Calculated properties

HSE06+D3 predicts that YbPO4 [I41/amd] has a spin moment of Yb of 0.99 μB.